Computed values

Formula, Space group, Case, Method, Electronic specific heat coefficient C_el/T [mJ/(mol K²)]
intermetallic RuCo₂Ni₂, #12, -, PBEsol+DMFT, 45.675
SrNiSn3, Fmm2, -, PBEsol+DMFT, 4.165
magnesium vanadium germanide MgVGe, #129, -, PBEsol+DMFT, 4.608
intermetallic Co₃Ni₄, #139, +2.4% [001] uniaxial strain, PBEsol+DMFT, 142.52
intermetallic PdCu₂, #227, -, PBEsol+DMFT, 2.175
tungsten cobalt germanide WCoGe, #189, "(101̄0) slab, film 5.2 angstroms in thickness", PBEsol+DMFT, 20.979
Zr2FeZn3, R-3m, -, PBEsol+DMFT, 24.078
intermetallic Cr₂WPt, #40, -, PBEsol+DMFT, 21.452